Calculated properties

Al2O3 with a Ta3Ca metal gate by r²SCAN (remark: a learned potential made the glass) → work function of the separated electrode 2.701 eV, rigid work of separation 2.219 J/m2